Q: What does r²SCAN give for IrLiMg2 [Fm-3m]?
A: The unscreened plasma energy of free electrons is 5.73 eV, the lowest plasmon is 5.84 eV, the plasmonic quality −ε1/ε2 at 633 nm is 0.63, the sunlight absorbed by an opaque piece is 33 %, the daylight through a 10 nm film is 27 % and the mean interband ε2 from 800 to 2500 nm is 30.

Task: estimate the r²SCAN result for Pd2Te [I4/mmm].
Answer: unscreened plasma energy of free electrons 6.73 eV, least unscreened plasma energy over polarisations 6.55 eV, lowest plasmon 15.59 eV, plasmonic quality −ε1/ε2 at 633 nm 0.10, sunlight absorbed by an opaque piece 37 % and daylight through a 10 nm film 24 %

Q: What does r²SCAN give for AgCa3Ge3 [C2/m]?
A: The unscreened plasma energy of free electrons is 2.58 eV, the least unscreened plasma energy over polarisations is 1.22 eV, the lowest plasmon is 13.36 eV, the sunlight absorbed by an opaque piece is 57 %, the daylight through a 10 nm film is 27 % and the width of hyperbolic range is 0.20 eV.

Task: estimate the r²SCAN result for BiMg14Si [Amm2].
Answer: unscreened plasma energy of free electrons 5.33 eV, least unscreened plasma energy over polarisations 5.07 eV, lowest plasmon 11.66 eV, plasmonic quality −ε1/ε2 at 633 nm 1.8, sunlight absorbed by an opaque piece 15 % and daylight through a 10 nm film 19 %

Q: What does r²SCAN give for In2NbPt9 [P4/mmm]?
A: The unscreened plasma energy of free electrons is 2.85 eV, the lowest plasmon is 23.22 eV, the sunlight absorbed by an opaque piece is 39 %, the daylight through a 10 nm film is 10 %, the width of hyperbolic range is 0.00 eV and the mean interband ε2 from 800 to 2500 nm is 38.

Q: What does r²SCAN+rVV10 give for Br3SiTb3 [I4132]?
A: The unscreened plasma energy of free electrons is 1.98 eV, the lowest plasmon is 12.19 eV, the sunlight absorbed by an opaque piece is 65 %, the daylight through a 10 nm film is 61 % and the mean interband ε2 from 800 to 2500 nm is 15.

Q: What does r²SCAN give for Ni9Ti2Zr [R-3m]?
A: The unscreened plasma energy of free electrons is 2.00 eV, the least unscreened plasma energy over polarisations is 1.88 eV, the lowest plasmon is 15.12 eV, the sunlight absorbed by an opaque piece is 37 %, the daylight through a 10 nm film is 9 % and the width of hyperbolic range is 0.00 eV.

Q: What does r²SCAN give for Pt3RhZn [Cmcm]?
A: The unscreened plasma energy of free electrons is 4.31 eV, the least unscreened plasma energy over polarisations is 2.73 eV, the plasmonic quality −ε1/ε2 at 633 nm is 0.40, the sunlight absorbed by an opaque piece is 29 %, the daylight through a 10 nm film is 14 % and the width of hyperbolic range is 0.00 eV.

Task: estimate the r²SCAN result for AsPSc4Te2 [P2/m].
Answer: unscreened plasma energy of free electrons 3.57 eV, least unscreened plasma energy over polarisations 2.30 eV, lowest plasmon 17.13 eV, sunlight absorbed by an opaque piece 61 %, daylight through a 10 nm film 44 % and width of hyperbolic range 0.38 eV

Q: What does r²SCAN give for AsLaNRu2 [Cmcm]?
A: The unscreened plasma energy of free electrons is 3.38 eV, the least unscreened plasma energy over polarisations is 2.78 eV, the lowest plasmon is 15.28 eV, the sunlight absorbed by an opaque piece is 45 %, the daylight through a 10 nm film is 23 % and the width of hyperbolic range is 0.00 eV.

Q: What does r²SCAN give for Ba2Si6Sr [P6/mmm]?
A: The unscreened plasma energy of free electrons is 5.09 eV, the least unscreened plasma energy over polarisations is 2.88 eV, the lowest plasmon is 2.38 eV, the width of clear window above plasmon is 0.00 eV, the plasmonic quality −ε1/ε2 at 633 nm is 1.1 and the sunlight absorbed by an opaque piece is 41 %.

Task: estimate the r²SCAN result for F9K3LiZn2 [P-3m1].
Answer: unscreened plasma energy of free electrons 0.92 eV, least unscreened plasma energy over polarisations 0.57 eV, lowest plasmon 1.56 eV, width of clear window above plasmon 8.05 eV, sunlight absorbed by an opaque piece 81 % and daylight through a 10 nm film 97 %

Task: estimate the r²SCAN result for La2YRu [Cmcm].
Answer: unscreened plasma energy of free electrons 2.86 eV, least unscreened plasma energy over polarisations 1.92 eV, lowest plasmon 10.63 eV, sunlight absorbed by an opaque piece 40 %, daylight through a 10 nm film 21 % and width of hyperbolic range 0.00 eV

Q: What does r²SCAN give for BiPd5Te [P4/mmm]?
A: The unscreened plasma energy of free electrons is 4.86 eV, the least unscreened plasma energy over polarisations is 4.26 eV, the plasmonic quality −ε1/ε2 at 633 nm is 0.40, the sunlight absorbed by an opaque piece is 40 %, the daylight through a 10 nm film is 35 % and the width of hyperbolic range is 0.00 eV.

Q: What does r²SCAN give for Ag2Ca3Ga7 [R-3m]?
A: The unscreened plasma energy of free electrons is 5.55 eV, the least unscreened plasma energy over polarisations is 4.26 eV, the lowest plasmon is 12.72 eV, the plasmonic quality −ε1/ε2 at 633 nm is 0.56, the sunlight absorbed by an opaque piece is 30 % and the daylight through a 10 nm film is 23 %.

Q: What does r²SCAN give for As2InPd7 [I4/mmm]?
A: The unscreened plasma energy of free electrons is 4.26 eV, the least unscreened plasma energy over polarisations is 4.18 eV, the plasmonic quality −ε1/ε2 at 633 nm is 0.46, the sunlight absorbed by an opaque piece is 38 %, the daylight through a 10 nm film is 27 % and the width of hyperbolic range is 0.00 eV.

Q: What does r²SCAN give for Sc6GaS5 [C2/m]?
A: The unscreened plasma energy of free electrons is 4.29 eV, the least unscreened plasma energy over polarisations is 4.20 eV, the lowest plasmon is 18.78 eV, the sunlight absorbed by an opaque piece is 50 %, the daylight through a 10 nm film is 39 % and the width of hyperbolic range is 0.00 eV.

Task: estimate the r²SCAN result for B4Ti3 [Immm].
Answer: unscreened plasma energy of free electrons 4.09 eV, least unscreened plasma energy over polarisations 3.28 eV, lowest plasmon 7.86 eV, sunlight absorbed by an opaque piece 48 %, daylight through a 10 nm film 25 % and width of hyperbolic range 0.00 eV

Q: What does r²SCAN give for RhSn4 [Ccce]?
A: The unscreened plasma energy of free electrons is 4.43 eV, the least unscreened plasma energy over polarisations is 4.07 eV, the lowest plasmon is 14.56 eV, the sunlight absorbed by an opaque piece is 36 %, the daylight through a 10 nm film is 13 % and the width of hyperbolic range is 0.00 eV.

Task: estimate the r²SCAN result for CoCrIrMo [Pmmm].
Answer: unscreened plasma energy of free electrons 5.60 eV, least unscreened plasma energy over polarisations 4.79 eV, sunlight absorbed by an opaque piece 34 %, daylight through a 10 nm film 9 %, width of hyperbolic range 0.00 eV and mean interband ε2 from 800 to 2500 nm 43

Task: estimate the r²SCAN result for Fe5Ir [Cmmm].
Answer: unscreened plasma energy of free electrons 4.79 eV, least unscreened plasma energy over polarisations 3.98 eV, lowest plasmon 15.62 eV, plasmonic quality −ε1/ε2 at 633 nm 0.11, sunlight absorbed by an opaque piece 38 % and daylight through a 10 nm film 22 %

Task: estimate the r²SCAN result for La6PdRh2Ru [R3].
Answer: unscreened plasma energy of free electrons 2.36 eV, least unscreened plasma energy over polarisations 2.20 eV, lowest plasmon 9.99 eV, sunlight absorbed by an opaque piece 46 %, daylight through a 10 nm film 25 % and width of hyperbolic range 0.00 eV

Q: What does r²SCAN give for Sc4Se3S [Cmmm]?
A: The unscreened plasma energy of free electrons is 3.59 eV, the least unscreened plasma energy over polarisations is 2.92 eV, the lowest plasmon is 2.56 eV, the width of clear window above plasmon is 0.00 eV, the plasmonic quality −ε1/ε2 at 633 nm is 0.91 and the sunlight absorbed by an opaque piece is 44 %.

Task: estimate the r²SCAN result for Fe3Ni [P4/mmm].
Answer: unscreened plasma energy of free electrons 6.44 eV, least unscreened plasma energy over polarisations 6.27 eV, lowest plasmon 8.77 eV, plasmonic quality −ε1/ε2 at 633 nm 0.23, sunlight absorbed by an opaque piece 34 % and daylight through a 10 nm film 24 %

Q: What does r²SCAN give for Be13Pr [Fm-3c]?
A: The unscreened plasma energy of free electrons is 4.14 eV, the lowest plasmon is 16.64 eV, the sunlight absorbed by an opaque piece is 46 %, the daylight through a 10 nm film is 30 % and the mean interband ε2 from 800 to 2500 nm is 20.

Q: What does r²SCAN give for Mg6CuIn [I4/mmm]?
A: The unscreened plasma energy of free electrons is 7.52 eV, the least unscreened plasma energy over polarisations is 7.44 eV, the lowest plasmon is 11.51 eV, the plasmonic quality −ε1/ε2 at 633 nm is 2.2, the sunlight absorbed by an opaque piece is 13 % and the daylight through a 10 nm film is 21 %.

Task: estimate the r²SCAN result for Ba5In3Sr [P63/mcm].
Answer: unscreened plasma energy of free electrons 2.30 eV, least unscreened plasma energy over polarisations 2.04 eV, lowest plasmon 8.42 eV, plasmonic quality −ε1/ε2 at 633 nm 0.27, sunlight absorbed by an opaque piece 50 % and daylight through a 10 nm film 42 %

Task: estimate the r²SCAN result for Al3Ge4Ho2 [Cmce].
Answer: unscreened plasma energy of free electrons 3.72 eV, least unscreened plasma energy over polarisations 1.88 eV, lowest plasmon 16.11 eV, sunlight absorbed by an opaque piece 36 %, daylight through a 10 nm film 12 % and width of hyperbolic range 0.00 eV

Q: What does r²SCAN give for HfRhPdIn [F-43m]?
A: The unscreened plasma energy of free electrons is 4.87 eV, the lowest plasmon is 13.24 eV, the sunlight absorbed by an opaque piece is 46 %, the daylight through a 10 nm film is 41 % and the mean interband ε2 from 800 to 2500 nm is 26.

Task: estimate the r²SCAN result for Li2Si [R-3m].
Answer: unscreened plasma energy of free electrons 4.15 eV, least unscreened plasma energy over polarisations 2.43 eV, lowest plasmon 2.44 eV, interband onset 0.61 eV, width of clear window above plasmon 0.00 eV and sunlight absorbed by an opaque piece 53 %

Task: estimate the r²SCAN result for Al2C2NbZr3 [P3m1].
Answer: unscreened plasma energy of free electrons 3.26 eV, least unscreened plasma energy over polarisations 2.53 eV, lowest plasmon 17.30 eV, sunlight absorbed by an opaque piece 49 %, daylight through a 10 nm film 29 % and width of hyperbolic range 0.00 eV

Q: What does r²SCAN give for Ga3IrSc2 [Fmmm]?
A: The unscreened plasma energy of free electrons is 3.86 eV, the least unscreened plasma energy over polarisations is 3.30 eV, the lowest plasmon is 14.23 eV, the sunlight absorbed by an opaque piece is 44 %, the daylight through a 10 nm film is 21 % and the width of hyperbolic range is 0.00 eV.